{"compound": "TiSrTeO₆", "space_group": "P3̄1c", "system": "at 300 kelvin", "method": "r²SCAN", "lattice thermal conductivity (a) [W/(m K)]": 6.8, "lattice thermal conductivity (b) [W/(m K)]": 6.8, "lattice thermal conductivity (c) [W/(m K)]": 3.9}